Computed values

r2SCAN with spin–orbit coupling run on BaCaZnSb2 in Cmc21 (remark: The undoped crystal's own electrons and holes change the coefficient by 10 μV/K or more up to 10¹⁸ per cm³ at 300 K, up to 10¹⁹ at 600 K and up to 10¹⁹ at 900 K, and the second set's often at heavier doping and lower temperature too. Those values, of which some even have their sign reversed, hang on the gap, and on giving electrons and holes the same relaxation time. r2SCAN usually makes a gap too narrow. HSE06 gives these bands a gap of 0.36 eV) finished: undoped Seebeck coefficient (300 K) = -34 μV/K, undoped Seebeck coefficient (600 K) = -37 μV/K, undoped Seebeck coefficient (900 K) = -36 μV/K
r2SCAN with spin–orbit coupling run on monoclinic AgCd2GaSe4 in Pm (remark: The undoped crystal's own electrons and holes change the coefficient by 10 μV/K or more up to 10²⁰ per cm³ at 300 K, up to 10²⁰ at 600 K and up to 10²⁰ at 900 K, and the second set's often at heavier doping and lower temperature too. Those values, of which some even have their sign reversed, hang on the gap, and on giving electrons and holes the same relaxation time. r2SCAN usually makes a gap too narrow. HSE06 gives these bands a gap of 0.02 eV) finished: undoped Seebeck coefficient (best conducting, 300 K) = 51 μV/K, undoped Seebeck coefficient (best conducting, 600 K) = 39 μV/K, undoped Seebeck coefficient (best conducting, 900 K) = 21 μV/K, undoped Seebeck coefficient (second, 300 K) = -43 μV/K, undoped Seebeck coefficient (second, 600 K) = -75 μV/K, undoped Seebeck coefficient (second, 900 K) = -87 μV/K
r2SCAN with spin–orbit coupling run on rhombohedral Ba3LaIrO6 in R-3c (remark: The holes are so heavy that they may hop rather than move in bands, which the calculation assumes) finished: undoped Seebeck coefficient (900 K) = -954 μV/K
HSE06 with spin–orbit coupling run on tetragonal Ta2Rh2InSb in I-42d finished: undoped Seebeck coefficient (900 K) = -199 μV/K
r2SCAN with spin–orbit coupling run on rhombohedral KNdTe2 in R-3m finished: undoped Seebeck coefficient (a, 600 K) = 70 μV/K, undoped Seebeck coefficient (a, 900 K) = -61 μV/K, undoped Seebeck coefficient (c, 600 K) = -661 μV/K, undoped Seebeck coefficient (c, 900 K) = -463 μV/K
HSE06 with spin–orbit coupling run on monoclinic Cd2As3I in C2/c finished: undoped Seebeck coefficient (900 K) = -484 μV/K
HSE06 with spin–orbit coupling run on rhombohedral As2Se2S in R3m finished: undoped Seebeck coefficient (a, 600 K) = -379 μV/K, undoped Seebeck coefficient (a, 900 K) = -251 μV/K, undoped Seebeck coefficient (c, 600 K) = 538 μV/K, undoped Seebeck coefficient (c, 900 K) = 269 μV/K
r2SCAN with spin–orbit coupling run on cubic TiCoBi in F-43m (remark: The undoped crystal's own electrons and holes change the coefficient by 10 μV/K or more up to 10¹⁹ per cm³ at 900 K, and the second set's often at heavier doping and lower temperature too. Those values hang on the gap, and on giving electrons and holes the same relaxation time. HSE06 gives these bands a gap of 1.10 eV) finished: undoped Seebeck coefficient (600 K) = 162 μV/K, undoped Seebeck coefficient (900 K) = 96 μV/K
r2SCAN with spin–orbit coupling run on tetragonal Zr2Ni2InSb in I-42d (remark: The undoped crystal's own electrons and holes change the coefficient by 10 μV/K or more up to 10¹⁹ per cm³ at 600 K and up to 10²⁰ at 900 K, and the second set's often at heavier doping and lower temperature too. Those values, of which some even have their sign reversed, hang on the gap, and on giving electrons and holes the same relaxation time. HSE06 gives these bands a gap of 0.58 eV) finished: undoped Seebeck coefficient (a, 300 K) = -258 μV/K, undoped Seebeck coefficient (a, 600 K) = -162 μV/K, undoped Seebeck coefficient (a, 900 K) = -155 μV/K, undoped Seebeck coefficient (c, 300 K) = -697 μV/K, undoped Seebeck coefficient (c, 600 K) = -436 μV/K, undoped Seebeck coefficient (c, 900 K) = -330 μV/K
HSE06 with spin–orbit coupling run on cubic Ba4O3 in P-43m finished: undoped Seebeck coefficient (300 K) = -236 μV/K, undoped Seebeck coefficient (600 K) = -118 μV/K, undoped Seebeck coefficient (900 K) = -66 μV/K
r2SCAN with spin–orbit coupling run on BaNiO3-type barium titanium selenide (remark: The undoped crystal's own electrons and holes change the coefficient by 10 μV/K or more up to 10²¹ per cm³ at 300 K, up to 10²¹ at 600 K and up to 10²¹ at 900 K, and the second set's often at heavier doping and lower temperature too. Those values, of which some even have their sign reversed, hang on the overlap, and on giving electrons and holes the same relaxation time. r2SCAN can close a real gap. HSE06 gives these bands no gap) finished: undoped Seebeck coefficient (300 K) = -28 μV/K, undoped Seebeck coefficient (600 K) = -13 μV/K, undoped Seebeck coefficient (900 K) = 13 μV/K
HSE06 with spin–orbit coupling run on orthorhombic BaAl2Si2 in Pnma finished: undoped Seebeck coefficient (300 K) = 8 μV/K, undoped Seebeck coefficient (600 K) = -4 μV/K, undoped Seebeck coefficient (900 K) = -10 μV/K
r2SCAN with spin–orbit coupling run on rhombohedral HgCd4Se5 in R3m (remark: The undoped crystal's own electrons and holes change the coefficient by 10 μV/K or more up to 10¹⁸ per cm³ at 600 K and up to 10¹⁹ at 900 K, and the second set's often at heavier doping and lower temperature too. Those values, of which some even have their sign reversed, hang on the gap, and on giving electrons and holes the same relaxation time. r2SCAN usually makes a gap too narrow. HSE06 gives these bands a gap of 0.86 eV) finished: undoped Seebeck coefficient (a, 300 K) = -543 μV/K, undoped Seebeck coefficient (a, 600 K) = -293 μV/K, undoped Seebeck coefficient (a, 900 K) = -207 μV/K, undoped Seebeck coefficient (c, 300 K) = -734 μV/K, undoped Seebeck coefficient (c, 600 K) = -383 μV/K, undoped Seebeck coefficient (c, 900 K) = -268 μV/K
r2SCAN with spin–orbit coupling run on triclinic AsS2 in P-1 finished: undoped Seebeck coefficient (900 K) = 19 μV/K
HSE06 with spin–orbit coupling run on Bi3In5S12 in C2/m finished: undoped Seebeck coefficient (900 K) = -656 μV/K
r2SCAN with spin–orbit coupling run on CaBiO3 in R3 (remark: The undoped crystal's own electrons and holes change the coefficient by 10 μV/K or more up to 10¹⁹ per cm³ at 900 K, and the second set's often at heavier doping and lower temperature too. Those values hang on the gap, and on giving electrons and holes the same relaxation time. r2SCAN usually makes a gap too narrow. HSE06 gives these bands a gap of 1.66 eV) finished: undoped Seebeck coefficient (a, 600 K) = -582 μV/K, undoped Seebeck coefficient (a, 900 K) = -429 μV/K, undoped Seebeck coefficient (c, 600 K) = -181 μV/K, undoped Seebeck coefficient (c, 900 K) = -123 μV/K
r2SCAN with spin–orbit coupling run on hexagonal SrCaAs2 in P-62m (remark: The undoped crystal's own electrons and holes change the coefficient by 10 μV/K or more up to 10¹⁸ per cm³ at 300 K, up to 10¹⁹ at 600 K and up to 10²⁰ at 900 K, and the second set's often at heavier doping and lower temperature too. Those values, of which some even have their sign reversed, hang on the gap, and on giving electrons and holes the same relaxation time. r2SCAN usually makes a gap too narrow. HSE06 gives these bands a gap of 0.57 eV) finished: undoped Seebeck coefficient (300 K) = -316 μV/K, undoped Seebeck coefficient (600 K) = -220 μV/K, undoped Seebeck coefficient (900 K) = -183 μV/K
HSE06 with spin–orbit coupling run on monoclinic YAgSn2Se4 in P2/m finished: undoped Seebeck coefficient (best conducting, 600 K) = -308 μV/K, undoped Seebeck coefficient (best conducting, 900 K) = -197 μV/K, undoped Seebeck coefficient (second, 600 K) = 405 μV/K, undoped Seebeck coefficient (second, 900 K) = 318 μV/K, undoped Seebeck coefficient (third, 600 K) = 372 μV/K, undoped Seebeck coefficient (third, 900 K) = 354 μV/K
HSE06 with spin–orbit coupling run on rhombohedral HgZnSeS in R3m finished: undoped Seebeck coefficient (900 K) = -455 μV/K
r2SCAN with spin–orbit coupling run on hexagonal BaCaAs2 in P-6m2 (remark: The undoped crystal's own electrons and holes change the coefficient by 10 μV/K or more up to 10¹⁸ per cm³ at 300 K, up to 10¹⁹ at 600 K and up to 10²⁰ at 900 K, and the second set's often at heavier doping and lower temperature too. Those values, of which some even have their sign reversed, hang on the gap, and on giving electrons and holes the same relaxation time. r2SCAN usually makes a gap too narrow. HSE06 gives these bands a gap of 0.44 eV) finished: undoped Seebeck coefficient (a, 300 K) = 50 μV/K, undoped Seebeck coefficient (a, 600 K) = 55 μV/K, undoped Seebeck coefficient (a, 900 K) = 58 μV/K, undoped Seebeck coefficient (c, 300 K) = -287 μV/K, undoped Seebeck coefficient (c, 600 K) = -217 μV/K, undoped Seebeck coefficient (c, 900 K) = -198 μV/K
HSE06 with spin–orbit coupling run on orthorhombic HgSnS in Cmcm finished: undoped Seebeck coefficient (c, 300 K) = 2 μV/K, undoped Seebeck coefficient (c, 600 K) = 13 μV/K, undoped Seebeck coefficient (c, 900 K) = 27 μV/K
r2SCAN with spin–orbit coupling run on monoclinic La2Bi4O9 in C2 finished: undoped Seebeck coefficient (900 K) = -350 μV/K
r2SCAN with spin–orbit coupling run on tetragonal MgGa2SnN4 in I-42m finished: undoped Seebeck coefficient (900 K) = -651 μV/K
HSE06 with spin–orbit coupling run on monoclinic In3AsTe3 in Cm finished: undoped Seebeck coefficient (third, 300 K) = -655 μV/K, undoped Seebeck coefficient (third, 600 K) = -364 μV/K, undoped Seebeck coefficient (third, 900 K) = -268 μV/K